[r2SCAN+U] CrVO4-III: net magnetic moment = 0.00 μB/formula unit
[DFT-r2SCAN] tetragonal TlLaCu2F8 (space group No. 97): total spin moment per formula unit = 2.00 μB
[r2SCAN+rVV10] rocksalt CaPo: total spin moment = 0.00 μB/formula unit
[r2SCAN+U+rVV10] monoclinic CsTlMnCl4 (space group No. 11): total magnetic moment = 0.00 μB/formula unit
[DFT-PBEsol] Bi2RuFeO6 (space group C2/m) (remark: another spin order may be lower): magnetic moment per formula unit = 4.78 μB
[DFT-r2SCAN] monoclinic Cd2ZnTe3 (space group No. 9): magnetic moment = 0.00 μB/formula unit
[DFT-r2SCAN] Na3TlF6 (space group Pna21): net magnetic moment = 0.00 μB/formula unit
[SOGGA] orthorhombic CsRbNiCl5 (space group No. 44) (remark: another spin order may be lower): net magnetic moment = 1.00 μB/formula unit